orthorhombic MoO3(100) with a rhombohedral Bi(0001) overlayer; r²SCAN+rVV10 (remark: this method failed a lab check: work of separation); interface separation energy: 0.50 J/m2